Formula	Symmetry	Functional	Result
natrite (Na$_{2}$CO$_{3}$)	-	r2SCAN meta-GGA	volume of the unit cell 269.5 Å³; number of atoms in the cell 24; volume per atom 11.23 Å³
InGaN2	P-4m2	GGA-PBEsol	conventional cell volume 53.38 Å³; number of formula units Z 1